At the HSE06 level, a fluorine atom occupying an oxygen site in non-crystalline HfSiO4 (site-averaged, EF − E_VBM = 0, reservoirs: F2 molecules and O2 molecules) (remark: this method failed its lab check; a learned potential made the glass) shows a formation energy (charge +1) of -3.56 eV, a formation energy (charge 0) of 1.51 eV and a formation energy (charge -1) of 6.05 eV.
According to r²SCAN, a silicon atom occupying a gallium site in non-crystalline InGaZnO4 (⟨E_f⟩ over sites, EF = 0 relative to VBM, elemental references: silicon and alpha-gallium) (remark: the same calculation in HSE06 failed its lab check; a learned potential made the glass) has a formation energy (charge +1) of -4.32 eV.